intermetallic Mg2LiY (P4/mmm), (2+2) SL by HSE06 => formation energy per atom -0.1 eV per atom
WS2/WSeTe van der Waals heterostructure by r²SCAN+rVV10 with HSE06 band edges (remark: this method failed a lab check: barrier for holes) => band offset VBM(WSeTe) − VBM(WS2) 1.14 eV
intermetallic Hf2Ti3Ga4 (P21/c) by r2SCAN (remark: the magnetic order is undecided) => net spin moment 0.0 μ_B/atom
orthorhombic scandium tungstate by r2SCAN => elastic constant C11 51.5 GPa, elastic constant C12 6.5 GPa, elastic constant C13 2.1 GPa, elastic constant C22 95.5 GPa, elastic constant C23 45.9 GPa, elastic constant C33 92.6 GPa
barium aluminum molybdenum oxide Ba3Al2MoO8 (P-3m1) by r²SCAN+U => average QTAIM charge of Ba 1.57 e, average QTAIM charge of Al 2.54 e, average QTAIM charge of Mo 2.37 e, average QTAIM charge of O -1.52 e
thallium silver uranium sulfide TlAgUS3 (Cmcm) by r²SCAN+rVV10 => magnetic moment at the U site 1.92 μB
InGaTe3 (Cmc21), +4.5% uniaxial strain along [100] by r²SCAN+D3(BJ) => lowest zone-centre optic mode frequency (negative when imaginary) 24.43 cm⁻¹
strontium lanthanum phosphide SrLa4P5 (Immm) by r²SCAN+rVV10 => Vzz(Sr) -2.71 ×10²¹ V/m², strontium electric field gradient (EFG) asymmetry parameter 0.67, magnitude of CQ(Sr) 20.0 MHz, highest nuclear quadrupole resonance frequency of strontium 3.21 MHz
CrSO4·5H2O (P-1) by r²SCAN+U+rVV10 => saturation magnetic polarisation Js 0.26 T
defect chalcopyrite manganese gallium sulfide by r2SCAN => percentage change in lattice constant a for a volume change of 1% 0.38, percentage lattice strain Δc/c at 1% volume dilatation 0.23
GaSe2 (P-1), electrons by HSE06+SOC => thermopower at 600 K for a doping level of 1e+18 cm⁻³ -491 μV K⁻¹, thermopower at 600 K for a doping level of 1e+19 cm⁻³ -299 μV K⁻¹, thermopower at 600 K for a doping level of 1e+20 cm⁻³ -146 μV K⁻¹, thermopower at 600 K for a doping level of 1e+21 cm⁻³ -49 μV K⁻¹
RbAlSbH (P63mc) by HLE17 => calculated minimum direct band gap 2.037 eV
ZnAg2SiS2Te2 (Fmm2) by r2SCAN => lowest zone-centre optic mode frequency (negative when imaginary) 31.87 cm⁻¹
ordered ZnSe0.5S0.5 (R3m) by r2SCAN => thermal expansion contribution to the band gap temperature coefficient at room temperature -0.10 meV/K, implicit (lattice dilation) part of the zero-point bandgap correction -21 meV, band gap shift at room temperature due to zero-point and thermal lattice expansion -38 meV
zirconium tin carbide Zr5Sn2C3 (R-3m) by r2SCAN => elastic constant C11 286 GPa, elastic constant C12 81.6 GPa, elastic constant C13 83.2 GPa, elastic constant C33 277 GPa, elastic constant C44 102 GPa, elastic constant C14 -1.2 GPa
Ti4Zr2C5 (R-3m) by r²SCAN+D3(BJ)-ATM => average DOS within approximately ±0.4 eV of the Fermi level 0.463 states/eV per atom
lanthanum cobalt palladium silicide La3Co2Pd18Si6 (Immm) by r2SCAN (remark: the magnetic order is undecided) => max. atomic moment 1.83 μB, saturation magnetic polarisation Js 0.00 T, abs((N_↑ − N_↓)/(N_↑ + N_↓)) at EF 0.00 %, ferromagnetic stabilization energy relative to the lowest competing magnetic order -3 meV per magnetic atom
intermetallic SrAuAl (P4/nmm) by r2SCAN => density of states at the Fermi level 0.52 per eV per atom
potassium lead actinium chloride KPb2AcCl8 (Pmmm) by r²SCAN shifted to the HSE06 gap+SOC => RI (long-wavelength limit) 1.93, optical dielectric constant 3.72, refractive index n (λ = 589 nm) 1.99, birefringence Δn at long wavelengths 0.006, double refraction for 589 nm light 0.006, Abbe's number 22
KHoC2O6 (C2/c) by r2SCAN => rms vibrational amplitude of C in the a direction at 298 K 0.094 Å, rms displacement of C along the b axis at 298 K 0.093 Å, C c-axis RMS displacement at 298 K 0.103 Å, rms vibrational amplitude of O in the a direction at 298 K 0.127 Å, rms displacement of O along the b axis at 298 K 0.121 Å, O c-axis RMS displacement at 298 K 0.138 Å
silver lead neptunium bromide Ag2PbNpBr8 (P-1) by r²SCAN+U => magnitude of ms(Np) with SOC 2.85 μB, net spin moment μS from a spin-orbit calculation 2.88 μB per formula unit
Be2SiS4 (I-4) by HSE06 => calculated VBM–CBM gap 3.5 eV
dicalcium germanide (Ca2Ge) (Fm-3m), biaxially strained by -1.5% in the (001) plane by r2SCAN => density 2.812 g/cm³, mean NN distance 3.083 Å, shortest Ge–neighbor distance in the first coordination shell 3.083 Å, maximum first-shell bond length around germanium 3.083 Å, ε⊥ (normal to the (001) plane) 0.495 %
C10H7N3O5Zn (Cc) by r²SCAN+rVV10 shifted to the HSE06 gap => RI (long-wavelength limit) 1.80, optical dielectric constant 3.24, refractive index n (λ = 589 nm) 1.84, birefringence Δn at long wavelengths 0.358, double refraction for 589 nm light 0.396, Abbe's number 25
magnesium zirconium telluride MgZrTe3 (I41/amd) by r²SCAN+rVV10 => calculated minimum vertical gap between the valence and conduction bands 0.45 eV
mercury aluminum chloride HgAlCl4 (P-1) by r²SCAN+rVV10 shifted to the HSE06 gap => refractive index at 589 nm in a direction 24° from the b axis 1.82, n (λ = 589 nm, E at 33° to a) 1.85, refractive index (589 nm, 40° from c) 2.09
amorphous ZrO2, Pb on Zr's site, mean over sites by HSE06 (remark: this method missed its lab check; a learned potential made the glass; only 2 of 6 sites gave a value) => vertical charge transition level above the VBM, charge +1 to 0 2.23 eV, unrelaxed charge transition level, energy below E_CBM, +1 → 0 in the +1 geometry 3.04 eV
BaO8Cl2 (Fddd), F substituting for O (2-fold site), 1 in 32 by PBEsol => substitution energy E_sub 0.0 eV
AgCrHfSe4 (Imma) by r2SCAN => E(VB) − E(VB−1) in the spin channel of the valence-band maximum 0.00 eV
intermetallic VCr2Pd9 (P4/mmm) by r²SCAN+SOC => magnetocrystalline anisotropy constant 0.44 MJ/m³, magnetic anisotropy ΔE 0.16 meV per magnetic atom, spin part of the magnetisation 0.09 T
lithium thallium silver selenide LiTl2AgSe4 (I-4) by r²SCAN+rVV10 => electron effective mass m* 0.09 m_e
Ge2WF8 (P-1) by r²SCAN+U+rVV10 => calculated VBM–CBM gap 2.4 eV